Computed values

Ba2IrHgN (space group P4/mmm) by LDA → conventional cell volume (5 atoms) 121.1 Å³, volume per atom 24.21 Å³